Compound; Symmetry; System; Theory; Result; lab value
Sc3Fe3GaGe2; P-62m, no. 189; double counting: fixed, bands: pbesol, kelvin: 600; PBEsol+DMFT at 600 K with a fixed double counting; "percentage of magnetic-ion-derived states at the poorer edge of the DMFT gap Eg, reported as 0 if Eg is zero or set by a wide band 0.00 %; electronic heat capacity coefficient by DMFT 106.2 mJ/(mol K²)"; -
La3Ga2Ge3; Cmcm; -; DFT (r2SCAN); "E_hull 12 meV per atom; cohesion energy 4.51 eV atom⁻¹; Fermi-level density of states 0.31 per eV per atom; γ_band 5.84 mJ/(mol K²); mass density 6.66 g/cm^3"; -
ScRhIrIn; F-43m, no. 216; -; DFT (r2SCAN); "E_hull 0.0 meV per atom; cohesion energy 5.58 eV atom⁻¹; Fermi-level density of states 0.21 per eV per atom; γ_band 1.92 mJ/(mol K²); mass density 11.49 g/cm^3; formation energy with SOC -0.823 eV atom⁻¹"; -
Sc4Ru2CuGa; R-3m, no. 166; -; DFT (r2SCAN); "E_hull 46 meV per atom; cohesion energy 4.98 eV atom⁻¹; Fermi-level density of states 0.51 per eV per atom; γ_band 9.60 mJ/(mol K²); mass density 6.30 g/cm^3"; -
TiTaSTe3; P3m1, no. 156; -; PBEsol+DMFT; electronic specific-heat coefficient γ 11.370 mJ/(mol K²); -
La6RuAg2; P2_1/c, no. 14; -; DFT (r2SCAN); "E_hull 42 meV per atom; cohesion energy 4.17 eV atom⁻¹; Fermi-level density of states 0.94 per eV per atom; γ_band 19.89 mJ/(mol K²); mass density 6.84 g/cm^3"; -
ZrV2Fe9; R-3m; -; DFT (r2SCAN); "E_hull 105 meV per atom; cohesion energy 4.78 eV atom⁻¹; Fermi-level density of states 0.50 per eV per atom; γ_band 14.2 mJ/(mol K²); mass density 7.24 g/cm^3"; -
Mg7Ag2Ga; P3m1, no. 156; -; DFT (r2SCAN); "E_hull 78 meV per atom; cohesion energy 2.13 eV atom⁻¹; Fermi-level density of states 0.34 per eV per atom; γ_band 8.0 mJ/(mol K²); mass density 3.54 g/cm^3"; -
AgCuAl2Te4; I-4, no. 82; -; r2SCAN, harmonic; "upper bound over lower bound of the lowest forbidden phonon frequency range (DFT-r2SCAN, 1 if there is none) 1.77; zero-point energy (r2SCAN) 27.8 meV per atom; phonon entropy at 298 K calculated with r2SCAN 316.0 J/(mol K)"; -
ilmenite-type calcium stannate (CaSnO3); -; -; DFT (r2SCAN); "constant-volume heat capacity (Cv, 50 K) 11.5 J/(mol K); constant-volume heat capacity (Cv, 100 K) 37.0 J/(mol K); constant-volume heat capacity (Cv, 200 K) 77.0 J/(mol K); constant-volume heat capacity (Cv, 298 K) 97.0 J/(mol K); constant-volume heat capacity (Cv, 600 K) 116.5 J/(mol K); constant-volume heat capacity (Cv, 1000 K) 121.5 J/(mol K)"; -
La2InF2; I4/mmm, no. 139; -; DFT (r2SCAN); "E_hull 28 meV per atom; cohesion energy 5.06 eV atom⁻¹; Fermi-level density of states 0.39 per eV per atom; γ_band 4.65 mJ/(mol K²); mass density 6.32 g/cm^3"; -
Y2Zr4Zn3N3; C2/c; -; DFT (r2SCAN); "E_hull 63 meV per atom; cohesion energy 5.28 eV atom⁻¹; Fermi-level density of states 0.37 per eV per atom; γ_band 10.6 mJ/(mol K²); mass density 6.40 g/cm^3"; -
Mg3Ti2Al18; Fd-3m; -; DFT (r2SCAN); "constant-volume heat capacity (Cv, 50 K) 74 J/(mol K); constant-volume heat capacity (Cv, 100 K) 262 J/(mol K); constant-volume heat capacity (Cv, 200 K) 451 J/(mol K); constant-volume heat capacity (Cv, 298 K) 513 J/(mol K); constant-volume heat capacity (Cv, 600 K) 557 J/(mol K); constant-volume heat capacity (Cv, 1000 K) 568 J/(mol K)"; -
Ba5BiP2; I4/mcm; -; r2SCAN+rVV10; "E_hull 0.0 meV per atom; cohesion energy 3.80 eV atom⁻¹; Fermi-level density of states 0.08 per eV per atom; γ_band 1.60 mJ/(mol K²); mass density 5.21 g/cm^3; formation energy with SOC -1.201 eV atom⁻¹"; -
alpha-titanium (Ti); -; -; DFT (r2SCAN); "heat capacity at constant pressure (T = 300 K) 24.1 J/(mol K); specific heat c at T = 300 K 0.503 J/g·K; Cel 0.7 J/(mol K)"; heat capacity = 24.9 J/(mol K) (alpha, hexagonal, 288 K, commercially pure)
Ca2Cu2Ag; C2/c; -; DFT (r2SCAN); "E_hull 42 meV per atom; cohesion energy 3.11 eV atom⁻¹; Fermi-level density of states 0.39 per eV per atom; γ_band 4.60 mJ/(mol K²); mass density 4.94 g/cm^3"; -